Simulation summary

CoNiAlSi2 in P3m1 was studied in RPBE (remark: −0.15 eV on another face), where its Ead of H using RPBE equals -0.36 eV.